Computed values

| formula | space group | case | method | remark | calculated E_gap [eV] |
|---|---|---|---|---|---|
| PrCdPO | R-3m | - | DFT-HSE06 | 4f levels left out | 2.02 |
| Zn₂Pd₃Mg₃ | #71 | - | DFT-HSE06 | doubtful: it relaxed to a cell whose proportions differ from the given one's by over 8% | 0.00 |
| GaGeRuO₆ | #102 | - | DFT-HSE06 | - | 1.78 |
| KAgPaTe3 | Cmcm | - | DFT-HSE06 | - | 1.90 |
| ZnCdTe₂ | #31 | - | HSE03 | - | 1.57 |
| C₁₉H₁₇NS | #2 | - | DFT-HSE06 | - | 4.74 |
| TcCl₂F₂ | #71 | - | DFT-HSE06 | - | 2.47 |
| Zn2SiS4 | I-42m | - | DFT-HSE06 | - | 3.99 |
| Al3P2As | P3m1 | at 4 GPa | GW (G₀W₀@LDA) | - | 1.78 |
| NiMg₄Sb | #64 | - | DFT-r2SCAN | - | 0.00 |
| WTiSeS3 | - | sheet | SOGGA | - | 0.00 |
| Na6CdSi2 | C2/m | - | DFT-HSE06 | - | 0.16 |
| GaPSe₂S₂ | #16 | - | DFT-HSE06 | - | 2.57 |
| BeCu₂SiS₄ | #31 | - | DFT-HSE06 | - | 2.74 |
| Sr3GaSb3 | Cmce | - | DFT-HSE06 | - | 0.56 |
| KTl2Co2F7 | C2 | - | r²SCAN+U | - | 3.53 |